First-principles data

orthorhombic OsMn2Sc3Si3 (Amm2) | PBE | volume of the conventional unit cell 284.4 Å³ | number of formula units Z 2
Pd2Se2TeS (P21) | PET-OMAD-S (machine-learned potential) | volume of the unit cell 273.8 Å³ | number of formula units Z 2
triclinic MnMgB2O5 (P-1) | r2SCAN+U | unit cell volume (18 atoms) 179.1 Å³
ScOF (Pnma) | PET-OMAD-S (machine-learned potential) | conventional cell volume (Z = 4) 132.1 Å³
antiperovskite InSc3N (Pm-3m) | LDA | unit cell volume (Z = 1) 83.35 Å³ | volume per atom 16.67 Å³
rhombohedral TlRbO2 (R-3m) | r2SCAN | volume of the unit cell (hexagonal axes) 201.8 Å³ | number of atoms in the cell 12
orthorhombic Al2CoW2Nb (Pmma) | HSE06 | volume of the unit cell (12 atoms) 175.1 Å³
trigonal Ga4TeSeS2 (P3m1) | SevenNet-0+D3(BJ) (machine-learned potential) | conventional cell volume 193.9 Å³ | number of formula units Z 1
monoclinic Mn2ZnSiS5 (P2_1) | r2SCAN+rVV10 | unit-cell volume (36 atoms) 757.4 Å³ | volume per atom 21.04 Å³
LuClBr2 (C2/m) | r2SCAN+D3(BJ) | unit cell volume 512.2 Å³ | number of formula units Z 4
rhombohedral germanium monoselenide | AM05 | unit-cell volume (hexagonal axes, Z = 3) 132.3 Å³
SbGaSe2Te (R3m) | PBE+D3(BJ) | cell volume V (hexagonal axes) 375.8 Å³ | number of atoms in the cell 15
orthorhombic Au8Pt7Ba3 (Cmmm) | r2SCAN | unit cell volume 745.9 Å³ | number of formula units Z 2
Ga2Al4AsSb5 (Pmm2) | MACE-MPA-0 (machine-learned potential) | cell volume V (12 atoms) 344.9 Å³
monoclinic SrBr2·2H2O (C2/m) | r2SCAN+rVV10 | conventional cell volume 327.2 Å³ | number of atoms in the cell 18 | volume per atom 18.18 Å³
monoclinic SnTiSe4 (P2/m) | PBE+D3(BJ) | unit cell volume (6 atoms) 140.2 Å³
rhombohedral AlGaSc2O6 (R3) | LAK | cell volume (hexagonal axes) 317.8 Å³ | number of formula units Z 3
trigonal Sn2BaSb2 (P-3m1) | PBEsol | conventional cell volume 169.9 Å³ | number of atoms in the cell 5
rhombohedral LiAlO2 (lithium aluminum oxide) (R-3m) | PBE | unit cell volume (hexagonal axes, Z = 3) 120.2 Å³
trigonal Nb2SrBa3O9 (P-3m1) | PBEsol | unit-cell volume (15 atoms) 232.3 Å³
cubic Y3Ga5O12 (yttrium gallium garnet) (Ia-3d) | SevenNet-0 (machine-learned potential) | cell volume V 1920 Å³ | number of formula units Z 8
monoclinic CeTl2P2S7 (P2_1/c) | rev-vdW-DF2 | cell volume V 1208 Å³ | number of formula units Z 4
monoclinic Cu3SrAs2 (C2/m) | r2SCAN+rVV10 | volume of the unit cell 421.9 Å³ | number of atoms in the cell 24
cubic SnRuSc2 (F-43m) | r2SCAN | cell volume V (16 atoms) 292.2 Å³
tetragonal TaP2 (tantalum diphosphide) (I4/mmm) | PET-OMAD-S (machine-learned potential) | unit-cell volume (6 atoms) 83.87 Å³
trigonal Sn2HfO6 (P-31m) | LDA | cell volume V 106.5 Å³ | number of atoms in the cell 9
trigonal Ga2Au2SSe3 (P3m1) | PBE+D3(BJ) | cell volume 175.7 Å³ | number of atoms in the cell 8
monoclinic SnGeO4 (P2/c) | r2SCAN | unit cell volume 125.2 Å³ | number of formula units Z 2 | volume per atom 10.44 Å³
orthorhombic In2La2BaS7 (Pbam) | LAK | unit cell volume 620.6 Å³ | number of formula units Z 2
YInSc5N7 (Cm) | PBEsol | cell volume (Z = 2) 329.9 Å³
tetragonal NiCo2Si6 (I4/mmm) | PBEsol | unit cell volume (Z = 2) 226.6 Å³ | volume per atom 12.59 Å³
tetragonal Hf2PbBaO6 (P4/mmm) | SevenNet-l3i5 (machine-learned potential) | unit-cell volume (Z = 1) 146.1 Å³